Simulation summary

BiTi (space group P2$_1$3); DFT (r2SCAN); volume of the conventional unit cell (Z = 4) 172.4 Å³; volume per atom 21.55 Å³
Cu$_3$Sr (space group R-3m); DFT (PBEsol); volume of the conventional unit cell (hexagonal axes, Z = 3) 231.1 Å³
FeCuLiF$_4$ (space group P4$_1$22); PBE+U; volume of the conventional unit cell (Z = 4) 370.4 Å³
Zn$_2$MgSe$_3$ (space group Cc); r2SCANh; volume of the conventional unit cell 572.6 Å³; number of formula units Z 4
TiAlCa$_2$Si$_2$O$_9$F (space group P1); DFT (r2SCAN); volume of the conventional unit cell (Z = 1) 179.4 Å³
CrFeNi2 (space group P42/mmc); DFT (r2SCAN); volume of the conventional unit cell (8 atoms) 91.28 Å³
Ta2V2CrRh (space group P2/m); PET-OMat-S (machine-learned potential); volume of the conventional unit cell (Z = 1) 89.53 Å³; volume per atom 14.92 Å³
GaIn$_4$B$_3$Sb$_8$ (space group P3m1); MS-B86bl (remark: doubtful: the cell isn't fully relaxed); volume of the conventional unit cell 442.0 Å³; number of atoms in the cell 16; volume per atom 27.62 Å³
ScZrZn2 (space group Fm-3m); DFT (PBE); volume of the conventional unit cell (Z = 4) 298.6 Å³
Ti2GeC (space group R3m); HISS; volume of the conventional unit cell (hexagonal axes) 155.9 Å³; number of atoms in the cell 12
C2N2Te3 (space group Pnma); r2SCAN+D3(BJ); volume of the conventional unit cell 715.4 Å³; number of atoms in the cell 28
Au$_2$CaSrSi$_2$ (space group P-6m2); DFT (r2SCAN); volume of the conventional unit cell 138.7 Å³; number of atoms in the cell 6
GaS (gallium monosulfide) (space group Fm-3m); PBE+D3(BJ); volume of the conventional unit cell (8 atoms) 140.8 Å³
Zn$_2$CdSSe$_2$ (space group Imm2); DFT (r2SCAN); volume of the conventional unit cell (Z = 2) 282.7 Å³
MoSiAs (space group P4/nmm); PET-MAD-S 1.6 (machine-learned potential); volume of the conventional unit cell (6 atoms) 90.66 Å³; volume per atom 15.11 Å³
CdSnTe2 (space group P4mm); r2SCAN+rVV10; volume of the conventional unit cell 131.8 Å³; number of formula units Z 1
CO$_2$ (carbon dioxide) (space group P4$_2$/mnm); rVV10; volume of the conventional unit cell (Z = 2) 81.75 Å³
MgNb$_2$O$_6$ (magnesium metaniobate) (space group P-31m); hybrid DFT (HSE06); volume of the conventional unit cell (Z = 1) 104.3 Å³
Ir (iridium) (space group I4/mmm); GFN1-xTB (tight binding); volume of the conventional unit cell 31.10 Å³; number of atoms in the cell 2
BaPuO3 (space group Pm-3m); DFT (r2SCAN); volume of the conventional unit cell (Z = 1) 84.80 Å³
Ga$_5$AlPAs$_2$Sb$_3$ (space group Cm); DFT (PBEsol); volume of the conventional unit cell 603.1 Å³; number of formula units Z 2
CrNi$_3$Se$_4$ (space group P-43m); DFT (r2SCAN); volume of the conventional unit cell 156.7 Å³; number of formula units Z 1
Y$_2$LaF$_3$At$_6$ (space group Cm); PET-MAD-S 1.6+D3(BJ) (machine-learned potential); volume of the conventional unit cell 727.9 Å³; number of atoms in the cell 24
PdRh2Se4 (space group C2/m); DFT (r2SCAN); volume of the conventional unit cell 269.9 Å³; number of formula units Z 2
SbGa2NAs2 (space group Imm2); DFT-LDA; volume of the conventional unit cell (Z = 2) 243.7 Å³
Y2Cu2GeSn (space group P3m1); SCAN; volume of the conventional unit cell (6 atoms) 119.0 Å³
Pt3Ge2 (space group Cmcm); DFT (r2SCAN); volume of the conventional unit cell 323.6 Å³; number of formula units Z 4; volume per atom 16.18 Å³
Tb3CuGeO7 (space group P63, hexagonal); r2SCANh; volume of the conventional unit cell (24 atoms) 290.6 Å³; volume per atom 12.11 Å³
Al$_3$CuY$_2$ (space group P3m1); MACE-MPA-0 (machine-learned potential); volume of the conventional unit cell 122.9 Å³; number of formula units Z 1; volume per atom 20.49 Å³
Cu$_2$Co$_3$ (space group P3m1); DFT (PBE); volume of the conventional unit cell (Z = 2) 113.0 Å³; volume per atom 11.30 Å³
Au$_2$RuFeO$_8$ (space group I-4); DFT (PBEsol); volume of the conventional unit cell (Z = 2) 289.0 Å³
Ga3AlN4 (space group Pm); r2SCAN+D3(BJ); volume of the conventional unit cell 88.25 Å³; number of formula units Z 1